Computed values

We ran r2SCAN+U on VAl2O5 (space group #63) and found that its highest phonon frequency ω_max is 923 cm-1, its highest zone-center longitudinal optical phonon frequency is 921 cm-1, its mean vibrational frequency is 453 cm-1, its Debye temperature θD from the average phonon frequency is 870 K, its width of the largest phonon bandgap is 0 cm-1 and its zero-point energy correction is 84.3 meV per atom.
We ran r²SCAN on SrLaIrO6 (space group P-31c) (remark: has imaginary modes; may be too low, without LO-TO splitting) and found that its highest phonon frequency ω_max is 729 cm-1.
We ran r2SCAN+rVV10 on SnICl (space group Pnma) and found that its highest phonon frequency ω_max is 248 cm-1, its highest zone-center longitudinal optical phonon frequency is 248 cm-1, its mean vibrational frequency is 100 cm-1, its Debye temperature θD from the average phonon frequency is 192 K, its width of the largest phonon bandgap is 36 cm-1 and its zero-point energy correction is 18.6 meV per atom.
When RhSr2O4 (space group #142) is calculated with r²SCAN (remark: may be too low, without LO-TO splitting), the highest phonon frequency ω_max is 659 cm-1.
When AlYSe3 (space group #36) is calculated with r2SCAN+rVV10, the highest phonon frequency ω_max is 426 cm-1, the highest zone-center longitudinal optical phonon frequency is 426 cm-1, the mean vibrational frequency is 172 cm-1, the Debye temperature θD from the average phonon frequency is 330 K, the width of the largest phonon bandgap is 50 cm-1 and the zero-point energy correction is 32.0 meV per atom.
We ran r2SCAN+U on HfV2F8 (space group C2/m) and found that its highest phonon frequency ω_max is 637 cm-1, its mean vibrational frequency is 280 cm-1, its Debye temperature θD from the average phonon frequency is 537 K, its width of the largest phonon bandgap is 34 cm-1, its zero-point energy correction is 52.1 meV per atom and its specific isochoric heat capacity cv at T = 298 K is 0.533 kJ/(kg K).
When SnGe2O6 (space group #15) is calculated with r²SCAN, the highest phonon frequency ω_max is 1005 cm-1, the highest zone-center longitudinal optical phonon frequency is 1005 cm-1, the mean vibrational frequency is 411 cm-1, the Debye temperature θD from the average phonon frequency is 788 K, the width of the largest phonon bandgap is 73 cm-1 and the zero-point energy correction is 76.4 meV per atom.
When Bi5La3O12 (space group #217) is calculated with r²SCAN, the highest phonon frequency ω_max is 646 cm-1, the highest zone-center longitudinal optical phonon frequency is 631 cm-1, the mean vibrational frequency is 266 cm-1, the Debye temperature θD from the average phonon frequency is 510 K, the width of the largest phonon bandgap is 16 cm-1 and the zero-point energy correction is 49.4 meV per atom.
When Sr3Ga2P4 (space group C2/c) is calculated with r²SCAN, the highest phonon frequency ω_max is 358 cm-1, the highest zone-center longitudinal optical phonon frequency is 358 cm-1, the mean vibrational frequency is 181 cm-1, the Debye temperature θD from the average phonon frequency is 348 K, the width of the largest phonon bandgap is 26 cm-1 and the zero-point energy correction is 33.7 meV per atom.
We ran r²SCAN on RbCuC2 (space group P4/mmm) and found that its highest phonon frequency ω_max is 1986 cm-1, its mean vibrational frequency is 372 cm-1, its Debye temperature θD from the average phonon frequency is 714 K, its width of the largest phonon bandgap is 1300 cm-1, its zero-point energy correction is 69.2 meV per atom and its specific isochoric heat capacity cv at T = 298 K is 0.460 kJ/(kg K).
We ran r2SCAN+U+rVV10 on VRbBr3 (space group #194) and found that its highest phonon frequency ω_max is 261 cm-1 and its highest zone-center longitudinal optical phonon frequency is 258 cm-1.
We ran r²SCAN on Lu6Ge4O17 (space group P2/c) and found that its highest phonon frequency ω_max is 893 cm-1, its highest zone-center longitudinal optical phonon frequency is 893 cm-1, its mean vibrational frequency is 364 cm-1, its Debye temperature θD from the average phonon frequency is 698 K, its width of the largest phonon bandgap is 95 cm-1 and its zero-point energy correction is 67.7 meV per atom.
We ran r²SCAN on Ag6GeO4(SO4) (space group I41/amd) (remark: may be too low, without LO-TO splitting) and found that its highest phonon frequency ω_max is 1086 cm-1.
We ran r²SCAN on beta-Cu2V2O7 (space group C2/c) and found that its highest phonon frequency ω_max is 1006 cm-1, its highest zone-center longitudinal optical phonon frequency is 1006 cm-1, its mean vibrational frequency is 386 cm-1, its Debye temperature θD from the average phonon frequency is 740 K, its width of the largest phonon bandgap is 81 cm-1 and its zero-point energy correction is 71.7 meV per atom.
We ran r²SCAN on CsScMo2O8 (space group P-3m1) and found that its highest phonon frequency ω_max is 990 cm-1, its mean vibrational frequency is 355 cm-1, its Debye temperature θD from the average phonon frequency is 681 K, its width of the largest phonon bandgap is 371 cm-1, its zero-point energy correction is 66.1 meV per atom and its specific isochoric heat capacity cv at T = 298 K is 0.458 kJ/(kg K).
We ran r²SCAN on Cr3NiS6 (space group #148) and found that its highest phonon frequency ω_max is 360 cm-1, its mean vibrational frequency is 230 cm-1, its Debye temperature θD from the average phonon frequency is 442 K, its width of the largest phonon bandgap is 22 cm-1, its zero-point energy correction is 42.8 meV per atom and its specific isochoric heat capacity cv at T = 298 K is 0.548 kJ/(kg K).
When Cr2P4O13 (space group P21/c) is calculated with r2SCAN+U, the highest phonon frequency ω_max is 1343 cm-1, the highest zone-center longitudinal optical phonon frequency is 1341 cm-1, the mean vibrational frequency is 541 cm-1, the Debye temperature θD from the average phonon frequency is 1038 K, the width of the largest phonon bandgap is 126 cm-1 and the zero-point energy correction is 100.6 meV per atom.
We ran r²SCAN on W2InCuO8 (space group #15) and found that its highest phonon frequency ω_max is 875 cm-1, its mean vibrational frequency is 366 cm-1, its Debye temperature θD from the average phonon frequency is 702 K, its width of the largest phonon bandgap is 24 cm-1, its zero-point energy correction is 68.1 meV per atom and its specific isochoric heat capacity cv at T = 298 K is 0.335 kJ/(kg K).
When Ag2SiF6 (space group #12) is calculated with r²SCAN, the highest phonon frequency ω_max is 793 cm-1, the highest zone-center longitudinal optical phonon frequency is 793 cm-1, the mean vibrational frequency is 305 cm-1, the Debye temperature θD from the average phonon frequency is 584 K, the width of the largest phonon bandgap is 146 cm-1 and the zero-point energy correction is 56.6 meV per atom.
We ran r2SCAN+rVV10 on Al2SrCl8 (space group #13) and found that its highest phonon frequency ω_max is 544 cm-1, its highest zone-center longitudinal optical phonon frequency is 544 cm-1, its mean vibrational frequency is 201 cm-1, its Debye temperature θD from the average phonon frequency is 385 K, its width of the largest phonon bandgap is 128 cm-1 and its zero-point energy correction is 37.3 meV per atom.
When Ga5Mn2 (space group #127) is calculated with r²SCAN, the highest phonon frequency ω_max is 267 cm-1, the mean vibrational frequency is 161 cm-1, the Debye temperature θD from the average phonon frequency is 308 K, the width of the largest phonon bandgap is 0 cm-1, the zero-point energy correction is 29.9 meV per atom and the specific isochoric heat capacity cv at T = 298 K is 0.361 kJ/(kg K).
We ran r2SCAN+rVV10 on RuBiO5 (space group #1) (remark: has imaginary modes; may be too low, without LO-TO splitting) and found that its highest phonon frequency ω_max is 826 cm-1.
We ran r²SCAN on IrPSe (space group #29) and found that its highest phonon frequency ω_max is 461 cm-1, its highest zone-center longitudinal optical phonon frequency is 461 cm-1, its mean vibrational frequency is 254 cm-1, its Debye temperature θD from the average phonon frequency is 487 K, its width of the largest phonon bandgap is 117 cm-1 and its zero-point energy correction is 47.2 meV per atom.
We ran r2SCAN+U on FeMgP4O12 (space group #15) and found that its highest phonon frequency ω_max is 1378 cm-1, its highest zone-center longitudinal optical phonon frequency is 1370 cm-1, its mean vibrational frequency is 529 cm-1, its Debye temperature θD from the average phonon frequency is 1014 K, its width of the largest phonon bandgap is 105 cm-1 and its zero-point energy correction is 98.3 meV per atom.
When Nb3Bi2S6 (space group #193) is calculated with r²SCAN, the highest phonon frequency ω_max is 426 cm-1, the mean vibrational frequency is 229 cm-1, the Debye temperature θD from the average phonon frequency is 440 K, the width of the largest phonon bandgap is 55 cm-1, the zero-point energy correction is 42.6 meV per atom and the specific isochoric heat capacity cv at T = 298 K is 0.273 kJ/(kg K).
Experiment gives P (Cmce) a Debye temperature of 400 K (black). We ran r2SCAN+rVV10 on black phosphorus (P) and found that its highest phonon frequency ω_max is 477 cm-1, its mean vibrational frequency is 293 cm-1, its Debye temperature θD from the average phonon frequency is 563 K, its width of the largest phonon bandgap is 74 cm-1, its zero-point energy correction is 54.6 meV per atom and its specific isochoric heat capacity cv at T = 298 K is 0.667 kJ/(kg K).
When Cu2Al6O17B4 (space group #8) is calculated with r²SCAN, the highest phonon frequency ω_max is 1420 cm-1, the highest zone-center longitudinal optical phonon frequency is 1420 cm-1, the mean vibrational frequency is 552 cm-1, the Debye temperature θD from the average phonon frequency is 1059 K, the width of the largest phonon bandgap is 207 cm-1 and the zero-point energy correction is 102.7 meV per atom.
We ran r2SCAN+U on WMn2Sr3O9 (space group #164) (remark: has imaginary modes; may be too low, without LO-TO splitting) and found that its highest phonon frequency ω_max is 870 cm-1.
When In3Zr (space group #139) is calculated with r²SCAN, the highest phonon frequency ω_max is 195 cm-1, the mean vibrational frequency is 118 cm-1, the Debye temperature θD from the average phonon frequency is 226 K, the width of the largest phonon bandgap is 0 cm-1, the zero-point energy correction is 21.9 meV per atom and the specific isochoric heat capacity cv at T = 298 K is 0.222 kJ/(kg K).
We ran r²SCAN on ErRbO2 (space group #166) and found that its highest phonon frequency ω_max is 522 cm-1, its highest zone-center longitudinal optical phonon frequency is 507 cm-1, its mean vibrational frequency is 243 cm-1, its Debye temperature θD from the average phonon frequency is 467 K, its width of the largest phonon bandgap is 36 cm-1 and its zero-point energy correction is 45.3 meV per atom.
When Sc3Se2S2 (space group #12) is calculated with r²SCAN, the highest phonon frequency ω_max is 322 cm-1, the mean vibrational frequency is 199 cm-1, the Debye temperature θD from the average phonon frequency is 382 K, the width of the largest phonon bandgap is 0 cm-1, the zero-point energy correction is 37.1 meV per atom and the specific isochoric heat capacity cv at T = 298 K is 0.449 kJ/(kg K).
We ran r²SCAN on InCa (space group #221) and found that its highest phonon frequency ω_max is 193 cm-1, its mean vibrational frequency is 114 cm-1, its Debye temperature θD from the average phonon frequency is 219 K, its width of the largest phonon bandgap is 36 cm-1, its zero-point energy correction is 21.2 meV per atom and its specific isochoric heat capacity cv at T = 298 K is 0.312 kJ/(kg K).